Computed values

| Formula | Symmetry | Functional | Result |
|---|---|---|---|
| intermetallic Co2WAl | No. 123 | r2SCAN | volume of the conventional unit cell (4 atoms) 48.01 Å³ |
| ZrTaSi | Ima2 | MACE-MPA-0 (machine-learned potential) | volume of the conventional unit cell (12 atoms) 212.9 Å³ |
| wurtzite gallium nitride | - | r2SCAN | volume of the conventional unit cell (Z = 2) 45.48 Å³ |
| copper nickel vanadium oxide CuNiV2O7 | No. 14 | r2SCAN | volume of the conventional unit cell 502.0 Å³; number of formula units Z 4; volume per atom 11.41 Å³ |
| In4BPAs4 | No. 107 | PBE | volume of the conventional unit cell (20 atoms) 449.4 Å³ |
| intermetallic BaZnIn2Al | No. 119 | r2SCAN | volume of the conventional unit cell 262.1 Å³; number of atoms in the cell 10 |
| CdSnO3 (cadmium metastannate) | No. 12 | SevenNet-l3i5 (machine-learned potential) | volume of the conventional unit cell (Z = 4) 286.0 Å³ |
| cesium vanadium fluoride CsVF3 | No. 194 | r2SCAN+U | volume of the conventional unit cell (10 atoms) 183.7 Å³ |
| barium tantalum oxide Ba2Ta5O9 | No. 123 | r2SCAN | volume of the conventional unit cell 212.3 Å³; number of atoms in the cell 16 |
| intermetallic Ag2CuIn2 | No. 107 | r2SCAN | volume of the conventional unit cell 188.1 Å³; number of atoms in the cell 10; volume per atom 18.81 Å³ |
| NiCu4Al2 | I4mm | r2SCAN | volume of the conventional unit cell 172.2 Å³; number of atoms in the cell 14 |
| barium gallium oxide BaGa4O7 | No. 15 | r2SCAN | volume of the conventional unit cell 720.0 Å³; number of formula units Z 4; volume per atom 15.00 Å³ |
| vanadium nickel fluoride VNiF | No. 160 | PBE | volume of the conventional unit cell (hexagonal axes, Z = 3) 104.2 Å³ |
| cesium silver fluoride Cs2AgF4 | No. 64 | r2SCANh | volume of the conventional unit cell 595.0 Å³; number of atoms in the cell 28 |
| barium scandium indium nitride Ba3ScInN4 | No. 52 | r2SCAN | volume of the conventional unit cell (Z = 4) 732.2 Å³; volume per atom 20.34 Å³ |
| potassium iridium oxide KIrO2 | No. 164 | SevenNet-0 (machine-learned potential) | volume of the conventional unit cell 57.05 Å³; number of formula units Z 1; volume per atom 14.26 Å³ |
| silver zinc gallium telluride AgZn2GaTe4 | No. 121 | r2SCAN | volume of the conventional unit cell 473.6 Å³; number of formula units Z 2; volume per atom 29.60 Å³ |
| Ge2Si | No. 156 | PET-MAD-S 1.6 (machine-learned potential) | volume of the conventional unit cell 262.6 Å³; number of formula units Z 4; volume per atom 21.89 Å³ |
| Na4Ti5O12 | P-3 | r2SCAN | volume of the conventional unit cell (21 atoms) 232.7 Å³ |
| potassium iridium sulfide KIrS2 | No. 166 | r2SCAN+rVV10 | volume of the conventional unit cell (hexagonal axes, 12 atoms) 235.8 Å³ |
| Fr2TeCl4 | No. 139 | r2SCAN+rVV10 | volume of the conventional unit cell (Z = 2) 550.6 Å³; volume per atom 39.33 Å³ |
| SnGe5Si2 | R3m | HSE06 | volume of the conventional unit cell (hexagonal axes) 566.2 Å³; number of formula units Z 3 |
| intermetallic Ag5Pt | No. 65 | PBEsol | volume of the conventional unit cell (12 atoms) 195.3 Å³ |
| gallium indium nitride Ga3InN4 | No. 156 | GFN1-xTB (tight binding) | volume of the conventional unit cell 111.4 Å³; number of formula units Z 1 |
| Hg2SiO4 | No. 70 | MACE-MPA-0+D3(BJ) (machine-learned potential) | volume of the conventional unit cell 817.0 Å³; number of formula units Z 8 |
| intermetallic PdGa | No. 62 | r2SCAN | volume of the conventional unit cell (Z = 4) 126.6 Å³; volume per atom 15.83 Å³ |
| Cs4Ag2AsBi | No. 38 | MACE-MPA-0+D3(BJ) (machine-learned potential) | volume of the conventional unit cell (Z = 2) 625.4 Å³; volume per atom 39.09 Å³ |
| lithium palladium scandium telluride LiPd2ScTe2 | No. 115 | r2SCAN+rVV10 | volume of the conventional unit cell 125.3 Å³; number of atoms in the cell 6 |
| Bi2SbTe3 | No. 156 | LDA | volume of the conventional unit cell (12 atoms) 388.8 Å³; volume per atom 32.40 Å³ |
| intermetallic Y2PdZn3Ga4 | No. 115 | r2SCAN | volume of the conventional unit cell (10 atoms) 180.0 Å³ |
| intermetallic AgCu2Ti | No. 119 | r2SCAN+SOC | volume of the conventional unit cell (Z = 2) 113.1 Å³ |
| WMoS4 | P-3m1 | GFN1-xTB (tight binding) | volume of the conventional unit cell 207.5 Å³; number of atoms in the cell 12 |